{"compound": "ceria (CeO2)", "method": "PET-OMat-S (machine-learned potential)", "unit-cell volume [Å³]": 163.1, "number of formula units Z": 4}
{"compound": "Co2La6N", "space_group": "C2/m", "method": "DFT (r2SCAN)", "unit-cell volume [Å³]": 535.7, "number of formula units Z": 2}
{"compound": "MAX-phase AlHf2C", "method": "DFT (r2SCAN)", "unit-cell volume (8 atoms) [Å³]": 132.3}
{"compound": "Rh2LaAs2", "space_group": "P4/nmm", "method": "DFT (r2SCAN)", "unit-cell volume (10 atoms) [Å³]": 186.4}
{"compound": "BaIn2Te4", "space_group": "I422", "method": "r²SCAN+rVV10", "unit-cell volume (Z = 2) [Å³]": 523.0}
{"compound": "SnSi3", "space_group": "P3m1", "method": "DFT (r2SCAN)", "unit-cell volume (8 atoms) [Å³]": 187.8}
{"compound": "CeLi2P2", "space_group": "P-3m1", "method": "DFT (r2SCAN)", "unit-cell volume [Å³]": 99.35, "number of atoms in the cell": 5, "volume per atom [Å³]": 19.87}
{"compound": "PdNaPS4", "space_group": "I4/mcm", "method": "r²SCAN+rVV10", "unit-cell volume [Å³]": 642.3, "number of formula units Z": 4}
{"compound": "RbCs4F5", "space_group": "C2/m", "method": "PET-MAD-S 1.6 (machine-learned potential)", "unit-cell volume [Å³]": 523.9, "number of formula units Z": 2}
{"compound": "MoWS6", "space_group": "Cmmm", "method": "PET-OMAD-S (machine-learned potential)", "unit-cell volume [Å³]": 1295, "number of formula units Z": 6}
{"compound": "Ga3InZn10O16", "space_group": "P2/m", "method": "DFT (r2SCAN)", "unit-cell volume (30 atoms) [Å³]": 345.6}
{"compound": "Th3B2C3", "space_group": "P2/m", "method": "r²SCAN+rVV10", "unit-cell volume (8 atoms) [Å³]": 128.2}
{"compound": "Al2In4P3As3", "space_group": "P3m1", "method": "DFT (r2SCAN)", "unit-cell volume (12 atoms) [Å³]": 301.9}
{"compound": "face-centered cubic Nb", "method": "DFT-PBEsol", "unit-cell volume (4 atoms) [Å³]": 72.22}
{"compound": "B2O3", "space_group": "C2", "method": "r²SCAN+rVV10", "unit-cell volume (40 atoms) [Å³]": 641.2, "volume per atom [Å³]": 16.03}
{"compound": "Sn3Au2", "space_group": "R-3c", "method": "DFT-PBEsol", "unit-cell volume (hexagonal axes) [Å³]": 735.1, "number of formula units Z": 6}
{"compound": "Cs4Sn2Cl4IBr3", "space_group": "Amm2", "method": "MACE-MPA-0 (machine-learned potential)", "unit-cell volume [Å³]": 1193, "number of formula units Z": 2}
{"compound": "ZnLi2Se2", "space_group": "P4_2/nmc", "method": "r²SCAN+rVV10", "unit-cell volume (10 atoms) [Å³]": 196.3}
{"compound": "Nb3Co2Ge4", "space_group": "C2/m", "method": "hybrid DFT (HSE06)", "remark": "doubtful", "unit-cell volume [Å³]": 270.2, "number of atoms in the cell": 18}
{"compound": "W3Pd", "space_group": "Pm-3n", "method": "DFT-PBEsol", "unit-cell volume (Z = 2) [Å³]": 123.1}
{"compound": "BaGe4O9", "space_group": "C2", "method": "DFT (r2SCAN)", "unit-cell volume (Z = 2) [Å³]": 365.1}
{"compound": "CsIrS2", "space_group": "R3m", "method": "PET-OMat-S (machine-learned potential)", "unit-cell volume (hexagonal axes, Z = 3) [Å³]": 274.8}
{"compound": "Ce3TaO4Cl6", "space_group": "P63/m", "method": "r²SCAN+rVV10", "unit-cell volume (28 atoms) [Å³]": 558.3}
{"compound": "Ga3PNSb", "space_group": "Cm", "method": "hybrid DFT (HSE06)", "unit-cell volume [Å³]": 468.6, "number of atoms in the cell": 24}
{"compound": "YPt2Pb", "space_group": "P63/mmc", "method": "r²SCAN+rVV10", "unit-cell volume (8 atoms) [Å³]": 166.0}
{"compound": "LaAcCu4", "space_group": "C2/m", "method": "DFT (r2SCAN)", "unit-cell volume [Å³]": 517.4, "number of atoms in the cell": 24}
{"compound": "ordered Na0.5K2.5P", "space_group": "P3m1", "method": "hybrid DFT (HSE06)", "unit-cell volume [Å³]": 269.4, "number of atoms in the cell": 8}
{"compound": "Ni3Mg2O8", "space_group": "C2/m", "method": "DFT-PBEsol", "unit-cell volume (Z = 2) [Å³]": 251.0, "volume per atom [Å³]": 9.653}
{"compound": "double perovskite NbAlSr2O6", "method": "hybrid DFT (HSE06)", "unit-cell volume (40 atoms) [Å³]": 469.2, "volume per atom [Å³]": 11.73}
{"compound": "PtPd6Sc2", "space_group": "Fmmm", "method": "DFT (r2SCAN)", "unit-cell volume (36 atoms) [Å³]": 569.9, "volume per atom [Å³]": 15.83}
{"compound": "SnSe", "space_group": "P4_2/mmc", "method": "DFT (LDA)", "unit-cell volume [Å³]": 113.5, "number of atoms in the cell": 4}
{"compound": "ZnLaPO", "space_group": "R-3m", "method": "MACE-MPA-0 (machine-learned potential)", "unit-cell volume (hexagonal axes) [Å³]": 447.3, "number of formula units Z": 6}